Calculated properties

Formula & Space group & Theory & Remark & Result & observed \\
\hline
iron germanium sulfide (Fe$_{2}$GeS$_{4}$) & Pnma, no. 62 & HSE & - & computed E$_{g}$ (direct) 2.09 eV & band gap 1.36 eV (direct) \\
ScRhSi2 & Pnma & r²SCAN with spin–orbit coupling & The undoped crystal's own electrons and holes change the coefficient by 10 μV/K or more up to 10²¹ per cm³ at 300 K, up to 10²¹ at 600 K and up to 10²¹ at 900 K, and the second set's often at heavier doping and lower temperature too. Those values hang on the overlap, and on giving electrons and holes the same relaxation time. HSE06 gives these bands no gap & intrinsic a-axis thermopower at 300 K -5 uV/K; intrinsic a-axis thermopower at 600 K -3 uV/K; intrinsic a-axis thermopower at 900 K 1 uV/K; undoped b-axis Seebeck coefficient at 300 K 5 uV/K; undoped b-axis Seebeck coefficient at 600 K 11 uV/K; undoped b-axis Seebeck coefficient at 900 K 14 uV/K & - \\
Pt2Cu3Au & P4/mmm & r²SCAN & - & ħω_p (intraband, unscreened) 6.73 eV; smallest principal Drude plasma energy ħω_p 6.31 eV; Q$_{LSP}$ (−ε′/ε″) at 633 nm 0.65; solar absorptance α$_{s}$ (opaque) 31 %; daylight transmittance of a 10 nm film 28 %; width of the hyperbolic region 0.00 eV & - \\
Cu$_{2}$La$_{2}$O$_{2}$SeS & P4mm, no. 99 & r²SCAN & - & energy offset between the first and second valence bands 0.00 eV & - \\